At the r2SCAN level, K₂Cr₂SnS₆ (C2/m) shows an average Bader volume of K of 21.5 Å3, an average Bader volume of Cr of 9.9 Å3, an average Bader volume of Sn of 14.5 Å3 and an average Bader volume of S of 28.2 Å3.
At the r2SCAN level, Cs₂KSc₃F₁₂ (R3̄m) shows an average Bader volume of Cs of 40.1 Å3, an average Bader volume of K of 19.6 Å3, an average Bader volume of Sc of 8.1 Å3 and an average Bader volume of F of 17.3 Å3.
At the r2SCAN level, La₄Co₂Rh (I4̄2d) shows an average Bader volume of La of 24.0 Å3, an average Bader volume of Co of 23.8 Å3 and an average Bader volume of Rh of 27.9 Å3.
At the r²SCAN+rVV10 level, C₁₃H₁₀F₃N₃O₂ (P1̄) shows an average Bader volume of C of 9.3 Å3, an average Bader volume of H of 4.7 Å3, an average Bader volume of O of 17.3 Å3, an average Bader volume of N of 13.7 Å3 and an average Bader volume of F of 15.6 Å3.
At the r2SCAN level, TaMo₂ (P3̄m1) shows an average Bader volume of Ta of 15.2 Å3 and an average Bader volume of Mo of 16.9 Å3.
According to r²SCAN+rVV10, Rb₂SeBr₄Cl₂ (I4/mmm) has an average Bader volume of Rb of 27.9 Å3, an average Bader volume of Se of 14.8 Å3, an average Bader volume of Br of 35.2 Å3 and an average Bader volume of Cl of 30.8 Å3.
At the r2SCAN level, HfNb3S6 (P6322) shows an average Bader volume of Hf of 13.3 Å3, an average Bader volume of Nb of 13.5 Å3 and an average Bader volume of S of 22.4 Å3.
At the r2SCAN level, KReF₆ (R3̄m) shows an average Bader volume of K of 19.4 Å3, an average Bader volume of Re of 10.2 Å3 and an average Bader volume of F of 15.3 Å3.